Computed values

A (101) slab of pentatungsten trisilicide (W5Si3) (space group I4/mcm, no. 140) was studied in r2SCAN+rVV10, where its surface formation energy equals 2.65 J/m^2. Within r2SCAN+rVV10, a (21-30) slab of KGeAs (space group P63mc, no. 186) is found to have a surface formation energy of 0.59 J/m^2. The (001) surface of BeZnPo2 (space group I-42d) was studied in r2SCAN+rVV10, where its surface formation energy equals 0.54 J/m^2. Within r²SCAN, a (010) slab of orthorhombic SnTi3 (terminated by Ti over Sn) is found to have a surface formation energy of 1.52 J/m^2. The (001) surface of HfTa2N4 (space group Cmcm) was studied in r²SCAN, where its surface formation energy equals 1.52 J/m^2. A (110) slab of MoW2Nb2 (space group Fmm2, no. 42) (t_film = 6.5 Å) was studied in GGA-PBEsol, where its surface formation energy equals 3.37 J/m^2. Within r²SCAN, the (101) surface of ramsdellite TiO2 (space group Pnma) is found to have a surface formation energy of 0.66 J/m^2. As measured, TiO2 (rutile, P42/mnm) has a mean surface energy of 2.2 J/m² (anhydrous surface). Within r²SCAN, the (10-12) surface of NaBaTaReO6 (space group P63mc) (remark: may be polar) is found to have a surface formation energy of 1.30 J/m^2. Within r²SCAN, a (100) slab of La2SrTe4 (space group I-42d, no. 122) (remark: perhaps lowered by a distortion) is found to have a surface formation energy of 0.71 J/m^2. A (11-20) slab of BaLiSb (space group P63/mmc, no. 194) was studied in r2SCAN+rVV10, where its surface formation energy equals 0.72 J/m^2. A (11-20) slab of alpha-titanium was studied in r²SCAN, where its surface formation energy equals 2.03 J/m^2. When Ti (P63/mmc) is measured, the mean surface energy is 1.7 J/m². Within r²SCAN, a (310) slab of SnSc3N (space group Pm-3m, no. 221) is found to have a surface formation energy of 1.44 J/m^2. A (0001) slab of rubidium telluride (Rb2Te) (space group P63/mmc, no. 194) was studied in r²SCAN (remark: may be polar), where its surface formation energy equals 0.37 J/m^2. The (101) surface of La3Co2B2N3 (space group I4/mmm) (ending in half a plane of N over La and Co) was studied in r²SCAN, where its surface formation energy equals 1.75 J/m^2. Within r²SCAN, a (001) slab of alpha-cristobalite silica (space group P41212, no. 92) (terminated by O over Si) is found to have a surface formation energy of 2.26 J/m^2. Experimentally, SiO2 (phase not stated) has a mean surface energy of 0.2577 J/m² (powder, filler surface in air, sum of dispersion and polar components, gravimetric wetting measurement). Within r²SCAN, a (010) slab of Nb2CaO4 (space group Pbcm, no. 57) is found to have a surface formation energy of 1.36 J/m^2.